Computed values

| Formula | Space group | Theory | Thermal pressure at 300 K (a) [MPa/K] | Thermal pressure at 300 K (b) [MPa/K] | Thermal pressure at 300 K (c) [MPa/K] |
|---|---|---|---|---|---|
| hexagonal GST225 | P3̄m1 | r²SCAN+rVV10 | 1.6 | 1.6 | 1.4 |